First-principles data

We ran r2SCAN+rVV10 on tetragonal CuAlS₂(110) covered by cubic Rb₂TeCl₆(110) and found that its work of separation is 0.36 J/m², its shortest distance across is 2.28 Å and its interface dipole is -1.26 eV.